{"formula": "Pt₂SeS₃", "sg": "C2/m", "case": "electrons as charge carriers", "xc": "r²SCAN+SOC", "remark": "The undoped crystal's own electrons and holes change the coefficient by 10 μV/K or more up to 10¹⁸ per cm³ at 900 K, and the second set's often at heavier doping and lower temperature too. Those values hang on the gap, and on giving electrons and holes the same relaxation time. r2SCAN usually makes a gap too narrow. HSE06 gives these bands a gap of 1.45 eV", "maximum PF/τ at 300 K [×10¹⁰ W/(m K² s)]": 22, "maximum PF/τ at 600 K [×10¹⁰ W/(m K² s)]": 58, "maximum PF/τ at 900 K [×10¹⁰ W/(m K² s)]": 85}
{"formula": "Be₂Sn₂As₃P", "sg": "C2", "case": "Al at the Sn position (Al_Sn), in the growth that favours it most", "xc": "r²SCAN with HSE06 band edges", "E_form at the VBM (q = 0) [eV]": 0.81, "E_form at the VBM (q = -1) [eV]": 0.84}
{"formula": "Si-site Al at the interface of TiSi₂(111) (C54 structure) with silicon (001)", "case": "1.12×10¹⁴ per cm²", "xc": "DFT (r2SCAN)", "remark": "an idealized interface; this method failed its lab check", "site energy of the impurity at a bulk Si lattice site in C54-phase TiSi₂ with respect to the main interface site [eV]": 0.66}
{"formula": "Cs₂HfBr₄F₂", "sg": "I4/mmm", "xc": "hybrid DFT (HSE06)", "theoretical direct band gap [eV]": 4.55, "theoretical E_g (with SOC) [eV]": 4.50, "theoretical SOC-corrected minimum direct gap [eV]": 4.52}
{"formula": "Ag₄MnTe₄", "sg": "I4̄2m", "xc": "r²SCAN+rVV10", "d ln M/d ln V": 0.20, "bulk modulus B [GPa]": 44.6}
{"formula": "Ag3Tl2BiO6", "sg": "C2/m", "case": "+0.8% biaxial strain in the (100) plane", "xc": "PET-OMAD-S (machine-learned potential)", "remark": "without LO-TO splitting", "top zone-centre optical mode [1/cm]": 530}
{"formula": "non-crystalline Ge₁₅Te₈₅", "xc": "r²SCAN+rVV10", "remark": "a learned potential made the glass; this method failed its lab check; its conductivities tend to be low", "κ_AF at 600 K [W/m-K]": 0.131}
{"formula": "Na₂Mg₃SnAs₄", "sg": "Cm", "xc": "r²SCAN+rVV10", "formation energy from the elements [eV atom⁻¹]": -0.63}
{"formula": "AgCuHgGeTe₄", "sg": "I4̄", "xc": "DFT (r2SCAN)", "formation energy from the elements [eV atom⁻¹]": -0.14}
{"formula": "coesite (SiO₂)", "sg": "C2/c", "case": "C at the O position (C_O), site 8f at 0.23 0.35 0.67", "xc": "r²SCAN with HSE06 band edges", "remark": "further charges may be stable", "unpaired electron count at charge +2": 0.00, "unpaired electron count at charge +1": 1, "unpaired electron count at charge 0": 2, "unpaired electron count at charge -2": 0.00}
{"formula": "RuTe₂(111) [Pa3̄]/SrAgP(0001) [P6₃/mmc] heterointerface", "xc": "r²SCAN+rVV10 with HSE06 band edges", "valence band discontinuity ΔE_v (positive if higher in RuTe₂) [eV]": -0.880, "conduction band discontinuity ΔE_c (positive if higher in RuTe₂) [eV]": -1.12}
{"formula": "Rb₂AgAs₃Se₆", "sg": "P2₁/c", "case": "Se interstitial (Seᵢ), in the growth that favours it most", "xc": "r²SCAN+rVV10 with HSE06 band edges", "remark": "further charges may be stable", "defect formation energy at mid-gap [eV]": 0.81}
{"formula": "YPdPtAl", "sg": "P3̄m1", "xc": "DFT (r2SCAN)", "bare Drude plasma energy [eV]": 4.80, "lowest principal unscreened plasma frequency [eV]": 3.65, "lowest plasmon energy ħω_pl [eV]": 13.22, "localised surface plasmon Q factor (−ε_1/ε_2) for 633 nm light": 0.65, "fraction of incident sunlight absorbed by an opaque specimen [%]": 37, "visible light transmittance of a 10 nm film [%]": 45}
{"formula": "In6GaAs7", "sg": "R3", "case": "on the lattice of In6GaP7", "xc": "DFT-PBEsol", "shear modulus (VRH average) [GPa]": 27.60, "Young's modulus (Voigt–Reuss–Hill average) [GPa]": 75.27, "elastic constant C11 [GPa]": 135.9, "elastic constant C12 [GPa]": 73.48, "elastic constant C13 [GPa]": 66.46}
{"formula": "Sc₃C₂", "sg": "R3̄m", "xc": "r²SCAN+rVV10", "EFG tensor eigenvalue V_zz for C [×10²¹ V/m²]": 0.75, "C quadrupolar asymmetry parameter η_Q": 0.00}
{"formula": "Cs₂PtH₆", "sg": "Fm3̄m", "case": "electrons as charge carriers", "xc": "HSE06+SOC", "thermoelectric power (TEP) at 300 K with doping of 1e+18 per cubic centimetre [μV K⁻¹]": -599, "thermoelectric power (TEP) at 300 K with doping of 1e+19 per cubic centimetre [μV K⁻¹]": -402, "thermoelectric power (TEP) at 300 K with doping of 1e+20 per cubic centimetre [μV K⁻¹]": -212, "thermoelectric power (TEP) at 300 K with doping of 1e+21 per cubic centimetre [μV K⁻¹]": -71}
{"formula": "CsH₂PO₂", "sg": "Pnma", "xc": "DFT (r2SCAN)", "average Cs Bader charge [e]": 0.90, "average H Bader charge [e]": -0.60, "average P Bader charge [e]": 3.43, "average O Bader charge [e]": -1.56}
{"formula": "K₂Pd(SeO₄)₂", "sg": "P1̄", "xc": "DFT (r2SCAN)", "energy above the convex hull [meV/atom]": 0.0, "cohesive energy [eV atom⁻¹]": 3.71, "volumetric mass density [g/cm^3]": 3.26}
{"formula": "CeCrSbO₆", "sg": "P3̄1c", "xc": "r²SCAN+U shifted to the HSE06 gap", "theoretical E_onset − E_g [eV]": 0.26, "E_onset (direct absorption, α = 10/μm) [eV]": 2.99, "optical absorption coefficient for vertical transitions at a wavelength of 589 nm [per μm]": 0.00, "ideal solar cell efficiency for a 0.5 μm thick absorber with direct absorption only [%]": 6.8}
{"formula": "Rb₂Al(IO₃)₆", "sg": "R3̄", "xc": "DFT (r2SCAN)", "total spin mag. moment incl. SO coupling [μB per formula unit]": 0.73}
{"formula": "Fe₂CoPt₂Ni₃", "sg": "Pmmm", "case": "at 16 GPa", "xc": "DFT (r2SCAN)", "density of states within about 0.2 eV of the Fermi energy [states/eV per atom]": 0.423, "spin polarization near the Fermi level [%]": -29.09, "max. atomic spin moment m_s [Bohr magnetons]": 3.178}
{"formula": "ZrVBr6", "sg": "P-31m", "xc": "r²SCAN+U+rVV10", "VB1–VB2 splitting in the spin channel of the VBM [eV]": 0.00}
{"formula": "SrGaF₅", "sg": "P2₁2₁2₁", "xc": "DFT (r2SCAN)", "m*_DOS (electrons) [m0]": 0.57, "effective density of states at the conduction band edge at 300 K [per cm³]": 1.1e+19, "energy separation to the next conduction band [eV]": 0.54, "hole effective mass m_p* [m0]": 8.0, "density-of-states mass m_d* for holes [m0]": 9.7, "effective density of states in the valence band at 300 K [per cm³]": 7.5e+20}
{"formula": "WMo₃Se₈", "sg": "P6̄m2", "xc": "r²SCAN+rVV10", "V/N [Å³/atom]": 20.7}